Simulation summary

r2SCAN run on Mg2Rh2Si (P4/mbm, no. 127) finished: CIE 1976 lightness = 76, CIE 1976 a* coordinate = 0.00, CIELAB b* = 4, chroma C* = 4
r²SCAN+rVV10 run on Y4As3Te (Pmmm, no. 47) finished: CIE 1976 lightness = 64, CIE 1976 a* coordinate = -1, CIELAB b* = -4, chroma C* = 4
r2SCAN run on Ti2TaC2 (C2/c, no. 15) finished: CIE 1976 lightness = 75, CIE 1976 a* coordinate = 1, CIELAB b* = 6, chroma C* = 6
r2SCAN run on SrY5Ag6 (Cmmm) finished: CIE 1976 lightness = 68, CIE 1976 a* coordinate = 11, CIELAB b* = 3, chroma C* = 12
r2SCAN run on Ta2WRh (P4/mmm) finished: CIE 1976 lightness = 85, CIE 1976 a* coordinate = -1, CIELAB b* = 4, chroma C* = 4
r2SCAN run on Ag9In2Sn (P4/mmm) finished: CIE 1976 lightness = 92, CIE 1976 a* coordinate = 2, CIELAB b* = 13, chroma C* = 13
r2SCAN run on YPdAl3 (Pnma) finished: CIE 1976 lightness = 77, CIE 1976 a* coordinate = 2, CIELAB b* = 3, chroma C* = 4
r2SCAN run on BaIr2 (P6/mmm, no. 191) finished: CIE 1976 lightness = 74, CIE 1976 a* coordinate = -3, CIELAB b* = 1, chroma C* = 3
r²SCAN+rVV10 run on AgSn2GeAs4 (I-42m) finished: CIE 1976 lightness = 70, CIE 1976 a* coordinate = -2, CIELAB b* = 2, chroma C* = 3
r2SCAN run on Sc2NiZnC (P4/mmm, no. 123) finished: CIE 1976 lightness = 75, CIE 1976 a* coordinate = -3, CIELAB b* = 1, chroma C* = 3
r2SCAN run on Rh2HfGa (P4/mmm) finished: CIE 1976 lightness = 75, CIE 1976 a* coordinate = 3, CIELAB b* = -2, chroma C* = 3
r2SCAN run on La2Ir3Al9 (Cmcm, no. 63) finished: CIE 1976 lightness = 77, CIE 1976 a* coordinate = -3, CIELAB b* = 0.00, chroma C* = 3
r2SCAN run on Ta2Ni2Ir (P4/mbm, no. 127) finished: CIE 1976 lightness = 76, CIE 1976 a* coordinate = 2, CIELAB b* = -1, chroma C* = 2
r2SCAN run on Mg3Ga6Al (Immm, no. 71) finished: CIE 1976 lightness = 91, CIE 1976 a* coordinate = 0.00, CIELAB b* = -2, chroma C* = 2
r2SCAN run on V4FeRu (P4/mmm, no. 123) finished: CIE 1976 lightness = 82, CIE 1976 a* coordinate = 0.00, CIELAB b* = -1, chroma C* = 1
r2SCAN run on Sr2PtAg (P4/mmm, no. 123) finished: CIE 1976 lightness = 79, CIE 1976 a* coordinate = -4, CIELAB b* = 1, chroma C* = 4
r2SCAN run on Ba2Pd3AuIn4 (P-4m2) finished: CIE 1976 lightness = 87, CIE 1976 a* coordinate = -5, CIELAB b* = 18, chroma C* = 19
r2SCAN run on LaY3P4 (Cmmm) finished: CIE 1976 lightness = 65, CIE 1976 a* coordinate = 2, CIELAB b* = 0.00, chroma C* = 2
r2SCAN run on ZnAl4 (I4/m) finished: CIE 1976 lightness = 95, CIE 1976 a* coordinate = -1, CIELAB b* = -1, chroma C* = 2
r2SCAN run on Ir2CuB2 (I4/mmm, no. 139) finished: CIE 1976 lightness = 77, CIE 1976 a* coordinate = -2, CIELAB b* = -1, chroma C* = 2
r2SCAN run on MgHf2Zr6 (P-6m2, no. 187) finished: CIE 1976 lightness = 79, CIE 1976 a* coordinate = 1, CIELAB b* = 1, chroma C* = 1
r2SCAN run on TaGa (Cmcm, no. 63) finished: CIE 1976 lightness = 76, CIE 1976 a* coordinate = 0.00, CIELAB b* = 3, chroma C* = 3
r2SCAN run on PdAu3 (Pmmn, no. 59) finished: CIE 1976 lightness = 79, CIE 1976 a* coordinate = 0.00, CIELAB b* = 4, chroma C* = 4
r2SCAN run on SrCuS2 (P4/nmm) finished: CIE 1976 lightness = 44, CIE 1976 a* coordinate = 7, CIELAB b* = 3, chroma C* = 7
r²SCAN+rVV10 run on Sr2CuSbP (Cmc21, no. 36) finished: CIE 1976 lightness = 63, CIE 1976 a* coordinate = -6, CIELAB b* = 4, chroma C* = 8
r2SCAN run on CaLa2Mg (Immm, no. 71) finished: CIE 1976 lightness = 86, CIE 1976 a* coordinate = 0.00, CIELAB b* = 2, chroma C* = 2
r²SCAN+rVV10 run on CsHgTe2 (Cccm, no. 66) finished: CIE 1976 lightness = 61, CIE 1976 a* coordinate = -6, CIELAB b* = 4, chroma C* = 7
r²SCAN+rVV10 run on Ba2RhCuSb2 (P-6m2, no. 187) finished: CIE 1976 lightness = 68, CIE 1976 a* coordinate = -2, CIELAB b* = 4, chroma C* = 5
r2SCAN run on FePd (iron palladium) (Pmma, no. 51) finished: CIE 1976 lightness = 81, CIE 1976 a* coordinate = -1, CIELAB b* = 3, chroma C* = 4
r2SCAN run on RhPt3Sb4 (P2/m) finished: CIE 1976 lightness = 83, CIE 1976 a* coordinate = 0.00, CIELAB b* = 7, chroma C* = 7
r²SCAN+rVV10 run on Sr2Bi3 (Pnna, no. 52) finished: CIE 1976 lightness = 73, CIE 1976 a* coordinate = 3, CIELAB b* = 4, chroma C* = 5
r2SCAN run on VNi5Ga4 (P4/mmm) finished: CIE 1976 lightness = 74, CIE 1976 a* coordinate = 5, CIELAB b* = 2, chroma C* = 5